DFT (r2SCAN) run on trigonal Ca3SeTe2 [P-3m1], with the lattice vectors of Ca3STe2 finished: reciprocal of the direction-averaged inverse hole effective mass = 0.369 mₑ, Voigt–Reuss–Hill shear modulus = 31.68 GPa, E_Hill = 78.67 GPa, stiffness matrix element C11 = 90.14 GPa, stiffness matrix element C12 = 26.95 GPa
DFT (r2SCAN) run on orthorhombic CrZn3 [Cmcm] finished: average QTAIM charge of Cr = 0.58 e, average QTAIM charge of Zn = -0.19 e
DFT (r2SCAN) run on tetragonal Ca2In2La2N [I4/mmm], (001)-oriented surface finished: electron work function = 2.88 eV
hybrid DFT (HSE06) run on triclinic Ag2Cl8RbTe [P-1] finished: calculated VBM–CBM gap = 0.24 eV
PBEsol + spin-orbit coupling run on tetragonal Au2MgPd [P4/mmm] finished: a-axis resistivity at 300 K = 5.4 micro-ohm cm, ρ_c(300 K) = 12 micro-ohm cm
DFT (r2SCAN) run on orthorhombic Al2SiZr [Cmcm] finished: atomic volume = 16.6 Å3/atom
r2SCAN+rVV10 run on orthorhombic Ba2Te5ZnZr [Cmc21] finished: average atomic basin volume of barium from Bader analysis = 28.0 Å3, average atomic basin volume of zinc from Bader analysis = 16.9 Å3, average atomic basin volume of zirconium from Bader analysis = 15.7 Å3, average atomic basin volume of tellurium from Bader analysis = 43.2 Å3
r2SCAN+rVV10 run on rhombohedral Ge4P3 [R-3m] finished: perceptual lightness L* = 89, redness (a*) = -1, b* value = -1, chroma C* = 1